First-principles data

Cd1 Cu2 Ge1 S1 Se3 (Cm, monoclinic) / r2SCAN / vibrational Helmholtz energy A_vib at 50 K: 28 meV atom⁻¹ / vibrational Helmholtz energy A_vib at 100 K: 23 meV atom⁻¹ / vibrational Helmholtz energy A_vib at 200 K: 0.0 meV atom⁻¹ / vibrational Helmholtz energy A_vib at 298 K: -33 meV atom⁻¹ / vibrational Helmholtz energy A_vib at 600 K: -178 meV atom⁻¹ / vibrational Helmholtz energy A_vib at 1000 K: -430 meV atom⁻¹
Ba1 Co1 Na2 O8 V2 (P-3, trigonal) / r2SCAN+U / vibrational Helmholtz energy A_vib at 50 K: 63 meV atom⁻¹ / vibrational Helmholtz energy A_vib at 100 K: 61 meV atom⁻¹ / vibrational Helmholtz energy A_vib at 200 K: 49 meV atom⁻¹ / vibrational Helmholtz energy A_vib at 298 K: 29 meV atom⁻¹ / vibrational Helmholtz energy A_vib at 600 K: -70 meV atom⁻¹ / vibrational Helmholtz energy A_vib at 1000 K: -255 meV atom⁻¹